1. Al1 Ga2 In1 P4 in #111: DFT-PBEsol lowest optical phonon frequency at Γ (imaginary shown as negative) 77.16 cm⁻¹, linear CTE α_avg (300 K) 4.010 ppm/°C, mean Gruneisen parameter ⟨γ⟩ (300 K) 0.568, heat capacity at 300 K under constant pressure 174.48 J/(mol K), entropy at 298.15 K 214.16 J/(mol K)
2. Ho1 In9 in #65: a learned potential, quasi-harmonic to first order, at constant pressure, on a structure that the potential relaxed and DFT didn't heat capacity at constant pressure at 300 K by a learned potential 260 J/(mol K)
3. Bi5 Cs1 S8 in #12: a learned potential, harmonic, on a structure that the potential relaxed and DFT didn't first phononic band gap edge ratio from a machine-learned interatomic potential (upper/lower, 1 when there is no gap) 1, MLIP zero-point energy E_ZPE 24.5 meV per atom, vibrational entropy at 298 K by a learned potential 602 J/(mol K)
4. wurtzite BeO: r²SCAN, harmonic, at constant volume harmonic vibrational heat capacity at 298 K calculated with r2SCAN 25.0 J/(mol K); vs experiment: heat capacity 26.2 J/(mol K) (ceramic, 99.5% purity)
5. GdFeO3-type BiRhO3: a learned potential, harmonic, at constant volume, on a structure that the potential relaxed and DFT didn't harmonic heat capacity at 298 K by a learned potential 99.5 J/(mol K)
6. Ba7Sr2CaO10 in Pmm2: a learned potential, harmonic, on a structure that the potential relaxed and DFT didn't first phononic band gap edge ratio from a machine-learned interatomic potential (upper/lower, 1 when there is no gap) 1, MLIP zero-point energy E_ZPE 35.1 meV per atom, vibrational entropy at 298 K by a learned potential 646 J/(mol K)
7. BaCo2O3 in Imm2: harmonic phonons (r²SCAN+U, with PBE+U's Born charges) high-to-low edge ratio of the lowest vibrational band gap in r2SCAN with a Hubbard U correction (1 if no gap exists) 1, r2SCAN+U ZPE 49.2 meV per atom, vibrational entropy at 298 K (r2SCAN+U) 150.0 J/(mol K), phonon heat capacity at 298 K in the harmonic approximation (r2SCAN+U) 127.8 J/(mol K)
8. Ga1 Li1 O6 Pd2 in #12: PET-MAD, harmonic (on a structure that the potential relaxed and DFT didn't) first phononic band gap edge ratio from a machine-learned interatomic potential (upper/lower, 1 when there is no gap) 1.11, MLIP zero-point energy E_ZPE 70.1 meV per atom, vibrational entropy at 298 K by a learned potential 173 J/(mol K), harmonic heat capacity at 298 K by a learned potential 186 J/(mol K)
9. RbZr2(PO4)3 in R-3c: a learned potential, quasi-harmonic to first order, at constant pressure, on a structure that the potential relaxed and DFT didn't heat capacity at constant pressure at 300 K by a learned potential 299 J/(mol K)
10. C4 Cs1 Pd2 Rb3 in #8: DFT-PBEsol linear CTE α_avg (300 K) 20.49 ppm/°C, mean Gruneisen parameter ⟨γ⟩ (300 K) 1.177, heat capacity at 300 K under constant pressure 215.7 J/(mol K), entropy at 298.15 K 367.6 J/(mol K)
11. CsCl-type YRh: DFT-PBEsol linear CTE α_avg (300 K) 9.517 ppm/°C, mean Gruneisen parameter ⟨γ⟩ (300 K) 1.652, heat capacity at 300 K under constant pressure 49.52 J/(mol K), entropy at 298.15 K 77.98 J/(mol K)
12. O6 Rb1 Te1 V1 in #5: a learned potential, harmonic, on a structure that the potential relaxed and DFT didn't first phononic band gap edge ratio from a machine-learned interatomic potential (upper/lower, 1 when there is no gap) 1.14, MLIP zero-point energy E_ZPE 71.2 meV per atom, vibrational entropy at 298 K by a learned potential 189.0 J/(mol K)